| formula | symmetry | theory | result |
|---|---|---|---|
| Sc₄NiRh₂ | No. 166 | r2SCAN meta-GGA | shortest Sc–Rh bond length 2.71 Å; shortest Sc–Ni bond length 2.76 Å |
| MnSb₂F₁₂ | No. 2 | r²SCAN+U+rVV10 | shortest Sb–F bond length 1.85 Å; shortest Mn–F bond length 2.12 Å |
| Cs5NaAs2 | P63/mmc | r²SCAN+rVV10 | shortest Na–As bond length 2.74 Å; shortest Cs–As bond length 3.64 Å; shortest Cs–Na bond length 3.65 Å |
| MoMn₂Ni₉ | No. 123 | r2SCAN meta-GGA | shortest Mn–Ni bond length 2.49 Å; shortest Mo–Ni bond length 2.52 Å; nearest-neighbour Ni–Ni distance 2.52 Å |
| L21 Ni₂MnSi | - | r2SCAN meta-GGA | shortest Ni–Mn bond length 2.45 Å; shortest Ni–Si bond length 2.45 Å |
| Cs₄AtBr₃ | No. 65 | r²SCAN+rVV10 | shortest Cs–Br bond length 3.57 Å; shortest Cs–At bond length 3.81 Å |
| CsCuFe2Br8 | C2/m | r²SCAN+U+rVV10 | shortest Fe–Br bond length 2.36 Å; shortest Cu–Br bond length 2.52 Å; shortest Cs–Br bond length 3.61 Å |
| Ag₅Au₆In | No. 71 | r2SCAN meta-GGA | shortest Ag–Au bond length 2.88 Å; nearest-neighbour Ag–Ag distance 2.90 Å; shortest Au–In bond length 2.91 Å |
| V₇S₈ | No. 152 | r2SCAN meta-GGA | shortest V–S bond length 2.40 Å |
| DyGa₆ | No. 125 | r2SCAN meta-GGA | nearest-neighbour Ga–Ga distance 2.42 Å; shortest Dy–Ga bond length 3.05 Å |
| FrIn₃Br₈ | No. 164 | r²SCAN+rVV10 | shortest In–Br bond length 2.50 Å; shortest Fr–Br bond length 3.72 Å |
| Na₂TbDyTe₄ | No. 10 | r²SCAN+rVV10 | shortest Dy–Te bond length 3.08 Å; shortest Tb–Te bond length 3.09 Å; shortest Na–Te bond length 3.20 Å |
| LaMnAgGe₂ | No. 119 | r2SCAN meta-GGA | nearest-neighbour Ge–Ge distance 2.52 Å; shortest Ag–Ge bond length 2.62 Å; shortest Mn–Ge bond length 2.62 Å; shortest La–Ge bond length 3.31 Å |
| SrMg₃Sn₂ | No. 12 | r2SCAN meta-GGA | shortest Mg–Sn bond length 2.83 Å; shortest Sr–Sn bond length 3.49 Å |
| CdTe | No. 166 | r²SCAN+rVV10 | shortest Cd–Te bond length 2.83 Å |
| Ca₆RhTe₂ | No. 189 | r²SCAN+rVV10 | shortest Ca–Rh bond length 2.97 Å; shortest Ca–Te bond length 3.25 Å |